compound; space group; functional; remark; theoretical optical absorption onset relative to Eg [eV]; direct absorption edge (α = 10 μm⁻¹) [eV]; linear absorption coefficient (direct transitions, 589 nm) [per μm]; theoretical maximum power conversion efficiency of a 0.5 μm thick solar cell from direct absorption [%]
SrPdPt2O6; Cmmm; r²SCAN shifted to the HSE06 gap; -; 0.22; 2.61; 2.0; 24.0
holmium cadmium rhodium oxide HoCdRhO4; Imma, no. 74; r²SCAN shifted to the HSE06 gap; 4f levels left out; 0.96; 3.30; 0.11; 6.1